Simulation summary

r²SCAN gives LiY in P-3 a unit cell volume (72 atoms) of 1982 Å³ and a volume per atom of 27.53 Å³.

GGA-PBE gives NiMnO2 in Fd-3m, #227 (remark: not the ground state) a unit cell volume (64 atoms) of 647.9 Å³.

r²SCAN predicts that PdCuZn4 in C2/m has a unit cell volume of 161.5 Å³, a number of formula units Z of 2 and a volume per atom of 13.46 Å³.

r²SCAN gives BaSr2Lu2O5Te in I4mm a unit cell volume (Z = 4) of 856.4 Å³.

r²SCAN+rVV10 gives In3PtLa4 in Pmm2, #25 a unit cell volume (8 atoms) of 243.3 Å³.

HSE predicts that aluminum titanate in P-1, #2 has a unit cell volume (16 atoms) of 148.5 Å³.

r²SCAN+rVV10 gives InKTe2 in I4/mcm, #140 a unit cell volume (16 atoms) of 542.4 Å³.

optB88-vdW predicts that SrSnS2 in P4/mmm has a unit cell volume of 104.8 Å³, a number of atoms in the cell of 4 and a volume per atom of 26.20 Å³.

r²SCAN+U gives Al2CeLaO6 in R32, #155 a unit cell volume (hexagonal axes, 30 atoms) of 324.9 Å³ and a volume per atom of 10.83 Å³.

r²SCAN gives BeBa2P2 in Ibam, #72 a unit cell volume of 537.4 Å³ and a number of formula units Z of 4.

r²SCAN predicts that Al2SbBi in P-4m2, #115 has a unit cell volume of 123.2 Å³, a number of formula units Z of 1 and a volume per atom of 30.80 Å³.

r²SCAN predicts that Tm4SrC2O3 in R-3m, #166 has a unit cell volume (hexagonal axes, Z = 3) of 444.9 Å³.

GGA-PBEsol gives praseodymium cuprate in I4/mmm, #139 a unit cell volume (Z = 2) of 178.8 Å³ and a volume per atom of 12.77 Å³.

HSE predicts that barium orthotitanate in I4/mmm, #139 has a unit cell volume of 212.2 Å³, a number of atoms in the cell of 14 and a volume per atom of 15.16 Å³.

optB88-vdW gives AlYN2 in P3m1, #156 a unit cell volume of 115.8 Å³ and a number of formula units Z of 2.

GGA-PBEsol predicts that SrIr2O6 in P-31m (remark: doubtful) has a unit cell volume of 124.8 Å³, a number of atoms in the cell of 9 and a volume per atom of 13.86 Å³.

r²SCAN+D3(BJ) gives AlZn2NO2 in Cmc2_1, #36 a unit cell volume of 267.8 Å³ and a number of atoms in the cell of 24.

HSE06+D3 gives 3R-molybdenum disulfide a unit cell volume (hexagonal axes, Z = 3) of 158.7 Å³.

OFR2 gives RuGe in Pnma, #62 a unit cell volume (8 atoms) of 116.8 Å³.

HSE gives In3Ru in P4_2/mnm, #136 a unit cell volume (16 atoms) of 356.8 Å³ and a volume per atom of 22.30 Å³.

r²SCAN gives GaIn4N3As2 in R3m, #160 a unit cell volume (hexagonal axes) of 576.9 Å³, a number of formula units Z of 3 and a volume per atom of 19.23 Å³.

WC gives germanium carbide in R-3m, #166 a unit cell volume (hexagonal axes) of 148.2 Å³ and a number of atoms in the cell of 12.

AM05 predicts that tin(II) bromide in P4_2/mnm, #136 has a unit cell volume of 220.2 Å³ and a number of atoms in the cell of 6.

HSE gives In6Cu7LaO14 in R-3, #148 a unit cell volume (hexagonal axes, 84 atoms) of 1200 Å³.

GGA-PBEsol predicts that cubic zinc sulfide has a unit cell volume of 153.5 Å³, a number of atoms in the cell of 8 and a volume per atom of 19.19 Å³.

HSE gives aluminum nitride a unit cell volume (4 atoms) of 41.48 Å³ and a volume per atom of 10.37 Å³.

r²SCAN predicts that PtCo2Ti in P4/mmm, #123 (remark: doubtful) has a unit cell volume (4 atoms) of 51.61 Å³ and a volume per atom of 12.90 Å³.

r²SCAN gives Hf9Si8N16 in P-31m, #162 a unit cell volume of 824.3 Å³, a number of atoms in the cell of 66 and a volume per atom of 12.49 Å³.

r²SCAN gives FeMoTa2 in Fm-3m, #225 a unit cell volume of 245.9 Å³ and a number of atoms in the cell of 16.

r²SCAN predicts that PtNi2 in Fmm2, #42 has a unit cell volume of 593.3 Å³, a number of formula units Z of 16 and a volume per atom of 12.36 Å³.

r²SCAN predicts that Y3CN in C2/m has a unit cell volume of 386.8 Å³ and a number of atoms in the cell of 20.

r²SCAN predicts that In3Ag2RhLa3 in P-62m, #189 has a unit cell volume (Z = 1) of 226.0 Å³ and a volume per atom of 25.12 Å³.